Computed values

Q: What does r2SCAN meta-GGA give for Al1 Au3 Zr2 (Fmmm)?
A: The principal component of the electric field gradient at the aluminum site is 3.15 ×10²¹ V/m², the ηQ(Al) is 0.21, the Al NQCC (absolute value) is 11.2 MHz and the highest NQR transition frequency for Al is 3.32 MHz.

Q: What does r2SCAN meta-GGA give for Hf5 Sb4 (P6₃/mcm)?
A: The modulus of elasticity in shear is 46 GPa and the Young's modulus is 122 GPa.

Task: estimate the HSE12s result for Gd3GaO (Pm-3m) (-3.6% uniaxial strain along [001]) (remark: not the ground state).
Answer: volume per atom 21.7 Å³/atom

Q: What does r2SCAN meta-GGA give for MoO2F2 (Cmcm)?
A: The mass density is 4.14 g cm⁻³, the decomposition energy ΔEd (compound minus competing phases) is -24 meV/atom and the energy of cohesion is 5.04 eV per atom.
Experiment gives MoO2F2 (phase not stated) a density of 3.49 g/cm³ (298 K).

Task: estimate the r2SCAN meta-GGA result for Au1 C1 Cr1 Y2 (P4/mmm).
Answer: E_form -0.55 eV per atom

Task: estimate the r2SCAN meta-GGA result for S solute in Cu at 500 K.
Answer: Gibbs energy of GB segregation -0.983 eV, E_seg at the most stable site -1.27 eV and solute relaxation volume 3.91 Å3

Q: What does MN12-SX give for As2 Ba5 O1 Te1 (P4/mmm) (on the lattice of Ba5Sb2OTe)?
A: The calculated minimum direct energy gap is 0.989 eV.

Task: estimate the HSE06 hybrid DFT result for a (103)-oriented O2 Pr2 Te1 surface (I4/mmm) (top layer O, then Pr₂Te, from the bulk band edges) (remark: 4f levels left out).
Answer: valence band maximum below the vacuum level 4.53 eV